Computed values

monoclinic RbWO3F [Cm, no. 8] was studied in r²SCAN, where its conventional cell volume equals 191.9 Å³, its number of atoms in the cell equals 12 and its volume per atom equals 15.99 Å³.
rhombohedral Au5Sn [R32, no. 155] was studied in vdW-DF3-opt2, where its conventional cell volume (hexagonal axes) equals 331.3 Å³ and its number of atoms in the cell equals 18.